Computed values

Y5B (R-3m) by r²SCAN → unit cell volume (hexagonal axes, Z = 3) 528.2 Å³, volume per atom 29.34 Å³
Mg3SnP2Se2 (Pmc21) by r2SCAN+rVV10 → unit cell volume (Z = 2) 406.1 Å³, volume per atom 25.38 Å³
SeO2 (Pmc21) by HSE06+D3 → unit cell volume (12 atoms) 178.1 Å³
Hg4S3 (Pm-3n) by r²SCAN → unit cell volume (14 atoms) 387.0 Å³
GaAl4N2P3 (I-4m2) by DFT-LDA → unit cell volume (Z = 2) 308.0 Å³
HfAs (P63/mmc) by r²SCAN → unit cell volume (4 atoms) 80.76 Å³, volume per atom 20.19 Å³
RbSrPa2O6 (P21/m) by r²SCAN → unit cell volume 332.6 Å³, number of atoms in the cell 20, volume per atom 16.63 Å³
CuAgBi2O4 (C2/m) by OFR2 → unit cell volume (16 atoms) 274.8 Å³, volume per atom 17.18 Å³
Sc4TiMn24 (I-43m) by GGA-PBE → unit cell volume (Z = 2) 708.2 Å³
Fe2P2S3Se3 (Cm) by rVV10 → unit cell volume 423.4 Å³, number of formula units Z 2
SrCaMg2Cu4 (P4/mmm) by PET-OMAD-S (machine-learned potential) → unit cell volume 307.1 Å³, number of atoms in the cell 16
Nb3Bi (Pm-3n) by r2SCAN+SOC → unit cell volume 153.3 Å³, number of formula units Z 2